Q: What does r²SCAN+rVV10 give for MnCoAs [P-62m] (remark: the magnetic order is undecided)?
A: The net magnetic moment is 4.25 μB/formula unit.

Q: What does r²SCAN give for La2AsTe [I4_1/amd]?
A: The net magnetic moment is 0.00 μB/formula unit.

Q: What does rev-vdW-DF2 give for InFeI3 [C2/m] (remark: another spin order may be lower)?
A: The net magnetic moment is 4.0 μB/formula unit.

Task: estimate the PBE0 result for BaCa(O2)2 [P-1].
Answer: net magnetic moment 0.00 μB/formula unit

Task: estimate the revPBE+D3 result for 2-MnP4.
Answer: net magnetic moment 0.00 μB/formula unit

Q: What does HSE give for LiFeO2 [C2/m]?
A: The net magnetic moment is 5.0 μB/formula unit.

Q: What does r²SCAN+rVV10 give for CoAl2Se4 [Pna2_1]?
A: The net magnetic moment is 0.00 μB/formula unit.

Q: What does r²SCAN+U give for Ba2Fe4Cr2O11 [C2]?
A: The net magnetic moment is 0.00 μB/formula unit.